| Compound | Symmetry | Functional | Remark | Result |
|---|---|---|---|---|
| Rb2LiCoCl6 | P-3m1 | PET-OMat-S (machine-learned potential) | - | unit cell volume 264.0 Å³; number of formula units Z 1 |
| Ba2 Cd1 Ge2 O7 | P-42_1m, tetragonal | PET-OMat-S (machine-learned potential) | - | unit cell volume (24 atoms) 432.4 Å³ |
| N2 O8 Sn1 Sr1 | C2/m, monoclinic | DFT-HSE06 | - | cell volume (24 atoms) 281.1 Å³ |
| isokite (CaMgPO4F) | - | MACE-MPA-0 (machine-learned potential) | - | unit cell volume (32 atoms) 380.9 Å³ |
| CdSr2RhO5 | Immm | DFT-PBEsol | - | cell volume (Z = 2) 251.7 Å³; volume per atom 13.99 Å³ |
| tin sulfide (Sn6S5) | C2/m, monoclinic | r2SCAN+rVV10 | - | cell volume 537.0 Å³; number of atoms in the cell 22 |
| In3PBi2 | P3m1 | DFT (LDA) | - | unit-cell volume 197.6 Å³; number of atoms in the cell 6 |
| HfMnRhNi intermetallic | F-43m, cubic | WC | - | unit cell volume (16 atoms) 232.6 Å³ |
| neodymium terbium sulfide (NdTbS3) | Pnma, orthorhombic | DFT-r2SCAN | - | cell volume V 457.2 Å³; number of formula units Z 4; volume per atom 22.86 Å³ |
| rubidium gold hydride (RbAuH2) | R-3m, rhombohedral | PBEsol+D3 | doubtful: it relaxed to a cell whose proportions differ from the given one's by over 8% | cell volume (hexagonal axes) 275.8 Å³; number of formula units Z 3; volume per atom 22.99 Å³ |
| potassium lead oxide (K4PbO3) | P-1, triclinic | DFT-PBEsol | - | volume of the unit cell (Z = 2) 370.9 Å³ |
| strontium cobalt phosphide (SrCo2P2) | I4/mmm, tetragonal | DFT-PBEsol | - | unit cell volume (10 atoms) 158.8 Å³ |